Crystal  Symmetry  Theory  Remark  Result
GaPSe2S2  P1  r²SCAN+rVV10  -  volume of the conventional unit cell (6 atoms) 143.8 Å³
rutile TaO2  P42/mnm  r²SCAN  -  volume of the conventional unit cell 70.58 Å³; number of atoms in the cell 6
Hf2MoPd  Fm-3m  PET-OMAD-S (machine-learned potential)  -  volume of the conventional unit cell 279.9 Å³; number of formula units Z 4
KTlAu2Te2  C2/m  r²SCAN  -  volume of the conventional unit cell (Z = 2) 370.3 Å³; volume per atom 30.86 Å³
Ba2Cu2BiS5  C2/m  PBEsol  -  volume of the conventional unit cell 452.2 Å³; number of formula units Z 2
α-CO  P213  HSE06+D3  -  volume of the conventional unit cell 176.2 Å³; number of formula units Z 4
monoclinic silver(II) oxide  -  PBEsol  -  volume of the conventional unit cell 106.2 Å³; number of atoms in the cell 8
CoO  Cmc21  HSEsol  doubtful: it relaxed to a cell whose proportions differ from the given one's by over 8%  volume of the conventional unit cell 92.09 Å³; number of formula units Z 4
Ca3Au2As  P-3m1  r²SCAN  -  volume of the conventional unit cell 141.8 Å³; number of formula units Z 1; volume per atom 23.64 Å³
ordered GaSb0.5P0.5As  Imm2  PBEsol  -  volume of the conventional unit cell (12 atoms) 301.7 Å³
CaAl2Ge2O8  P-3  SevenNet-l3i5 (machine-learned potential)  -  volume of the conventional unit cell (13 atoms) 184.0 Å³
SrCrMoS4  Pm  r²SCAN+rVV10  -  volume of the conventional unit cell (7 atoms) 149.7 Å³; volume per atom 21.38 Å³
Lu3Ni2Ge2  Pbcm  PBE  -  volume of the conventional unit cell 518.6 Å³; number of atoms in the cell 28
ZrTi4Te8  R-3m  r²SCAN+rVV10  -  volume of the conventional unit cell (hexagonal axes) 1054 Å³; number of atoms in the cell 39; volume per atom 27.03 Å³
Na2LiAs  Cmcm  PBE  -  volume of the conventional unit cell (16 atoms) 369.0 Å³
L12 Pt3Zn  Pm-3m  PET-OMAD-S (machine-learned potential)  -  volume of the conventional unit cell 58.08 Å³; number of formula units Z 1